CsSi3BP4(001) (space group P21/m, monoclinic), against: Si by band alignment in G0W0 (on r2SCAN's bands) => surface IP (G0W0) 2.32 eV, surface electron affinity χ at the G_0W_0 level -0.19 eV, electron injection barrier from Si (G0W0) 4.80 eV, G0W0 valence band offset (hole barrier from silicon) -3.61 eV, lower of the G0W0 electron and hole injection barriers from silicon -3.61 eV
SrTh2(CN2)2N2(11-20) (space group R-3m, rhombohedral) by G0W0@r2SCAN, with the vacuum from r2SCAN => surface IP (G0W0) 3.81 eV, surface electron affinity χ at the G_0W_0 level 0.75 eV
In2TeS(0001) (space group P3m1, trigonal) by band alignment in G0W0 (on r2SCAN's bands) (remark: from the mean of two unlike faces) => surface IP (G0W0) 5.65 eV, depth of the G0W0 conduction band minimum below the vacuum level at the most stable surface 4.08 eV